{"formula": "UPtSi", "sg": "Cmcm, no. 63", "xc": "r2SCAN", "unit cell volume [Å³]": 239.9, "number of formula units Z": 4}
{"formula": "AgLiMnS2", "sg": "I-4m2", "xc": "SevenNet-0 (machine-learned potential)", "remark": "not the ground state", "unit cell volume (10 atoms) [Å³]": 183.0}
{"formula": "InVO4", "sg": "I-4m2, no. 119", "xc": "PBE", "unit cell volume (12 atoms) [Å³]": 157.3}
{"formula": "Ga4Al3P3Sb4", "sg": "R3m, no. 160", "xc": "r2SCAN+D4", "unit cell volume (hexagonal axes) [Å³]": 1048, "number of formula units Z": 3}
{"formula": "YTiCu3Pd3", "sg": "Pm", "xc": "HSE12s", "unit cell volume [Å³]": 123.7, "number of atoms in the cell": 8}
{"formula": "HCl", "sg": "P63mc, no. 186", "xc": "HSE06", "unit cell volume (4 atoms) [Å³]": 104.3}
{"formula": "ZnHfN2", "sg": "P3m1, no. 156", "xc": "r2SCAN", "unit cell volume [Å³]": 48.20, "number of atoms in the cell": 4}
{"formula": "CaAl2Si2", "sg": "P-3m1, no. 164", "xc": "r2SCAN+rVV10", "unit cell volume (Z = 1) [Å³]": 104.4}
{"formula": "α-Bi2O3", "xc": "r2SCAN+D4", "unit cell volume [Å³]": 328.0, "number of atoms in the cell": 20}
{"formula": "Cs2SnPbBr3Cl3", "sg": "Pmmm, no. 47", "xc": "MACE-MPA-0 (machine-learned potential)", "unit cell volume (10 atoms) [Å³]": 396.5}
{"formula": "VNiGe", "sg": "P21/m", "xc": "PBEsol", "unit cell volume (6 atoms) [Å³]": 74.29, "volume per atom [Å³]": 12.38}
{"formula": "GaAl5N3As3", "sg": "P3m1, no. 156", "xc": "PBEsol", "unit cell volume [Å³]": 190.9, "number of formula units Z": 1}
{"formula": "ZrTaC2", "sg": "P4/mmm, no. 123", "xc": "LDA", "unit cell volume [Å³]": 46.11, "number of atoms in the cell": 4}
{"formula": "LaAl3", "sg": "R-3m, no. 166", "xc": "r2SCAN", "unit cell volume (hexagonal axes, Z = 9) [Å³]": 760.4}
{"formula": "Hg2GeTe4", "sg": "Fmm2", "xc": "PBEsol", "unit cell volume (28 atoms) [Å³]": 937.9}
{"formula": "MnHgSe2", "sg": "R-3m", "xc": "PET-OMat-S (machine-learned potential)", "unit cell volume (hexagonal axes) [Å³]": 300.5, "number of formula units Z": 3}